{"formula": "eta-W6Co6C", "xc": "DFT-r2SCAN", "W phonon band center [1/cm]": 133, "Co phonon band center [1/cm]": 228, "C phonon band center [1/cm]": 623}
{"formula": "GaGeSe", "sg": "#166", "xc": "r2SCAN+rVV10", "Ga phonon band center [1/cm]": 169, "Ge phonon band center [1/cm]": 202, "Se phonon band center [1/cm]": 145}
{"formula": "Ti3SiC2", "sg": "P63/mmc", "xc": "DFT-r2SCAN", "Ti phonon band center [1/cm]": 302, "Si phonon band center [1/cm]": 225, "C phonon band center [1/cm]": 605}
{"formula": "Y4N2S3", "sg": "C2/m", "xc": "DFT-r2SCAN", "Y phonon band center [1/cm]": 172, "N phonon band center [1/cm]": 473, "S phonon band center [1/cm]": 228}